DFT results

HSE06+SOC predicts that CB electrons in LT-ZrMo2O8 has a S at carrier concentration 1e+18 cm⁻³ and T = 600 K of -576 μV/K, a S at carrier concentration 1e+19 cm⁻³ and T = 600 K of -379 μV/K, a S at carrier concentration 1e+20 cm⁻³ and T = 600 K of -192 μV/K and a S at carrier concentration 1e+21 cm⁻³ and T = 600 K of -66 μV/K.
r²SCAN+SOC gives CB electrons in CaSc2S4 (space group Pnma) a S at carrier concentration 1e+18 cm⁻³ and T = 600 K of -563 μV/K, a S at carrier concentration 1e+19 cm⁻³ and T = 600 K of -366 μV/K, a S at carrier concentration 1e+20 cm⁻³ and T = 600 K of -182 μV/K and a S at carrier concentration 1e+21 cm⁻³ and T = 600 K of -78 μV/K.
HSE06+SOC gives CB electrons in Mg(AsF6)2 (space group P-1) a S at carrier concentration 1e+18 cm⁻³ and T = 600 K of -567 μV/K, a S at carrier concentration 1e+19 cm⁻³ and T = 600 K of -370 μV/K, a S at carrier concentration 1e+20 cm⁻³ and T = 600 K of -183 μV/K and a S at carrier concentration 1e+21 cm⁻³ and T = 600 K of -50 μV/K.
r²SCAN+SOC predicts that holes in MgSnP2 (space group I-42d) has a S at carrier concentration 1e+18 cm⁻³ and T = 600 K of 661 μV/K, a S at carrier concentration 1e+19 cm⁻³ and T = 600 K of 464 μV/K, a S at carrier concentration 1e+20 cm⁻³ and T = 600 K of 276 μV/K and a S at carrier concentration 1e+21 cm⁻³ and T = 600 K of 119 μV/K.
r²SCAN+SOC predicts that p-type conduction in Y3CuO6 (space group P-1) (remark: The undoped crystal's own electrons and holes change the coefficient by 10 μV/K or more up to 10¹⁸ per cm³ at 900 K, and the second set's often at heavier doping and lower temperature too. Those values hang on the gap, and on giving electrons and holes the same relaxation time. r2SCAN usually makes a gap too narrow. HSE06 gives these bands a gap of 2.26 eV) has a S at carrier concentration 1e+18 cm⁻³ and T = 600 K of 753 μV/K, a S at carrier concentration 1e+19 cm⁻³ and T = 600 K of 554 μV/K, a S at carrier concentration 1e+20 cm⁻³ and T = 600 K of 356 μV/K and a S at carrier concentration 1e+21 cm⁻³ and T = 600 K of 160 μV/K.
r²SCAN+SOC gives p-type conduction in Zn3Se2S (space group Cc) a S at carrier concentration 1e+18 cm⁻³ and T = 600 K of 625 μV/K, a S at carrier concentration 1e+19 cm⁻³ and T = 600 K of 428 μV/K, a S at carrier concentration 1e+20 cm⁻³ and T = 600 K of 241 μV/K and a S at carrier concentration 1e+21 cm⁻³ and T = 600 K of 103 μV/K.
r²SCAN+SOC gives electrons in HoHO (space group F-43m) a S at carrier concentration 1e+18 cm⁻³ and T = 600 K of -702 μV/K, a S at carrier concentration 1e+19 cm⁻³ and T = 600 K of -504 μV/K, a S at carrier concentration 1e+20 cm⁻³ and T = 600 K of -310 μV/K and a S at carrier concentration 1e+21 cm⁻³ and T = 600 K of -144 μV/K.
HSE06+SOC predicts that CB electrons in CaMoO4 (space group I41/amd) has a S at carrier concentration 1e+18 cm⁻³ and T = 600 K of -606 μV/K, a S at carrier concentration 1e+19 cm⁻³ and T = 600 K of -408 μV/K, a S at carrier concentration 1e+20 cm⁻³ and T = 600 K of -217 μV/K and a S at carrier concentration 1e+21 cm⁻³ and T = 600 K of -71 μV/K.
HSE06+SOC predicts that p-type conduction in olivine-type Mg2SiS4 has a S at carrier concentration 1e+18 cm⁻³ and T = 600 K of 611 μV/K, a S at carrier concentration 1e+19 cm⁻³ and T = 600 K of 414 μV/K, a S at carrier concentration 1e+20 cm⁻³ and T = 600 K of 229 μV/K and a S at carrier concentration 1e+21 cm⁻³ and T = 600 K of 110 μV/K.
r²SCAN+SOC gives holes in AgIn2PSe2 (space group I-4m2) (remark: The undoped crystal's own electrons and holes change the coefficient by 10 μV/K or more up to 10¹⁹ per cm³ at 600 K and up to 10¹⁹ at 900 K, and the second set's often at heavier doping and lower temperature too. Those values, of which some even have their sign reversed, hang on the gap, and on giving electrons and holes the same relaxation time. r2SCAN usually makes a gap too narrow. HSE06 gives these bands a gap of 0.81 eV) a S at carrier concentration 1e+18 cm⁻³ and T = 600 K of 21 μV/K, a S at carrier concentration 1e+19 cm⁻³ and T = 600 K of 437 μV/K, a S at carrier concentration 1e+20 cm⁻³ and T = 600 K of 271 μV/K and a S at carrier concentration 1e+21 cm⁻³ and T = 600 K of 126 μV/K.
HSE06+SOC gives holes in BaAg2SnSe3S (space group P1) a S at carrier concentration 1e+18 cm⁻³ and T = 600 K of 466 μV/K, a S at carrier concentration 1e+19 cm⁻³ and T = 600 K of 272 μV/K and a S at carrier concentration 1e+20 cm⁻³ and T = 600 K of 107 μV/K.
HSE06+SOC predicts that p-type conduction in CaMgGe (space group Pnma) has a S at carrier concentration 1e+19 cm⁻³ and T = 600 K of 226 μV/K, a S at carrier concentration 1e+20 cm⁻³ and T = 600 K of 136 μV/K and a S at carrier concentration 1e+21 cm⁻³ and T = 600 K of 68 μV/K.
r²SCAN+SOC gives CB electrons in Ba3MoO6 (space group P21/c) a S at carrier concentration 1e+18 cm⁻³ and T = 600 K of -669 μV/K, a S at carrier concentration 1e+19 cm⁻³ and T = 600 K of -472 μV/K, a S at carrier concentration 1e+20 cm⁻³ and T = 600 K of -280 μV/K and a S at carrier concentration 1e+21 cm⁻³ and T = 600 K of -111 μV/K.
HSE06+SOC predicts that electrons in PtBe5 (space group F-43m) has a S at carrier concentration 1e+18 cm⁻³ and T = 600 K of 146 μV/K, a S at carrier concentration 1e+19 cm⁻³ and T = 600 K of -104 μV/K, a S at carrier concentration 1e+20 cm⁻³ and T = 600 K of -292 μV/K and a S at carrier concentration 1e+21 cm⁻³ and T = 600 K of -131 μV/K.
HSE06+SOC gives CB electrons in Th(NO3)2(OH)2·2H2O (space group C2/c) (remark: The electrons are so heavy that they may hop rather than move in bands, which the calculation assumes) a S at carrier concentration 1e+18 cm⁻³ and T = 600 K of -743 μV/K, a S at carrier concentration 1e+19 cm⁻³ and T = 600 K of -544 μV/K, a S at carrier concentration 1e+20 cm⁻³ and T = 600 K of -346 μV/K and a S at carrier concentration 1e+21 cm⁻³ and T = 600 K of -148 μV/K.
r²SCAN+SOC predicts that p-type conduction in DyCuSn (space group P63/mmc) (remark: The undoped crystal's own electrons and holes change the coefficient by 10 μV/K or more up to 10²¹ per cm³ at 300 K, up to 10²¹ at 600 K and up to 10²¹ at 900 K, and the second set's often at heavier doping and lower temperature too. Those values, of which some even have their sign reversed, hang on the overlap, and on giving electrons and holes the same relaxation time. r2SCAN can close a real gap. In the DFT code and without spin-orbit coupling, HSE06 gives these bands no gap) has a S at carrier concentration 1e+18 cm⁻³ and T = 600 K of -7 μV/K, a S at carrier concentration 1e+19 cm⁻³ and T = 600 K of -7 μV/K, a S at carrier concentration 1e+20 cm⁻³ and T = 600 K of -7 μV/K and a S at carrier concentration 1e+21 cm⁻³ and T = 600 K of -7 μV/K.
r²SCAN+SOC predicts that CB electrons in tetragonal BaC2 has a S at carrier concentration 1e+18 cm⁻³ and T = 600 K of -574 μV/K, a S at carrier concentration 1e+19 cm⁻³ and T = 600 K of -376 μV/K, a S at carrier concentration 1e+20 cm⁻³ and T = 600 K of -188 μV/K and a S at carrier concentration 1e+21 cm⁻³ and T = 600 K of -56 μV/K.
HSE06+SOC gives holes in Ba2SrCaSe4 (space group P2/m) a S at carrier concentration 1e+18 cm⁻³ and T = 600 K of 600 μV/K, a S at carrier concentration 1e+19 cm⁻³ and T = 600 K of 403 μV/K, a S at carrier concentration 1e+20 cm⁻³ and T = 600 K of 217 μV/K and a S at carrier concentration 1e+21 cm⁻³ and T = 600 K of 82 μV/K.
HSE06+SOC predicts that CB electrons in rocksalt AgBr (space group Fm-3m) has a S at carrier concentration 1e+18 cm⁻³ and T = 600 K of -387 μV/K, a S at carrier concentration 1e+19 cm⁻³ and T = 600 K of -198 μV/K and a S at carrier concentration 1e+20 cm⁻³ and T = 600 K of -62 μV/K.
HSE06+SOC predicts that p-type conduction in cubic perovskite RbCaH3 has a S at carrier concentration 1e+18 cm⁻³ and T = 600 K of 864 μV/K, a S at carrier concentration 1e+19 cm⁻³ and T = 600 K of 666 μV/K, a S at carrier concentration 1e+20 cm⁻³ and T = 600 K of 468 μV/K and a S at carrier concentration 1e+21 cm⁻³ and T = 600 K of 272 μV/K.
r²SCAN+SOC predicts that p-type conduction in Pt3In7 (space group Im-3m) (remark: The undoped crystal's own electrons and holes change the coefficient by 10 μV/K or more up to 10²¹ per cm³ at 300 K, up to 10²¹ at 600 K and up to 10²¹ at 900 K, and the second set's often at heavier doping and lower temperature too. Those values, of which some even have their sign reversed, hang on the overlap, and on giving electrons and holes the same relaxation time. HSE06 gives these bands no gap) has a S at carrier concentration 1e+18 cm⁻³ and T = 600 K of -2 μV/K, a S at carrier concentration 1e+19 cm⁻³ and T = 600 K of -2 μV/K, a S at carrier concentration 1e+20 cm⁻³ and T = 600 K of -2 μV/K and a S at carrier concentration 1e+21 cm⁻³ and T = 600 K of -6 μV/K.
HSE06+SOC predicts that p-type conduction in AuIrSe2 (space group R-3m) has a S at carrier concentration 1e+18 cm⁻³ and T = 600 K of 676 μV/K, a S at carrier concentration 1e+19 cm⁻³ and T = 600 K of 477 μV/K, a S at carrier concentration 1e+20 cm⁻³ and T = 600 K of 279 μV/K and a S at carrier concentration 1e+21 cm⁻³ and T = 600 K of 93 μV/K.
r²SCAN+SOC predicts that CB electrons in SrLa4ON4 (space group I4/m) (remark: The undoped crystal's own electrons and holes change the coefficient by 10 μV/K or more up to 10¹⁸ per cm³ at 600 K and up to 10¹⁹ at 900 K, and the second set's often at heavier doping and lower temperature too. Those values hang on the gap, and on giving electrons and holes the same relaxation time. r2SCAN usually makes a gap too narrow. HSE06 gives these bands a gap of 1.31 eV) has a S at carrier concentration 1e+18 cm⁻³ and T = 600 K of -593 μV/K, a S at carrier concentration 1e+19 cm⁻³ and T = 600 K of -407 μV/K, a S at carrier concentration 1e+20 cm⁻³ and T = 600 K of -218 μV/K and a S at carrier concentration 1e+21 cm⁻³ and T = 600 K of -66 μV/K.
HSE06+SOC gives holes in HfNb3O6 (space group R-3) a S at carrier concentration 1e+18 cm⁻³ and T = 600 K of 711 μV/K, a S at carrier concentration 1e+19 cm⁻³ and T = 600 K of 512 μV/K, a S at carrier concentration 1e+20 cm⁻³ and T = 600 K of 315 μV/K and a S at carrier concentration 1e+21 cm⁻³ and T = 600 K of 126 μV/K.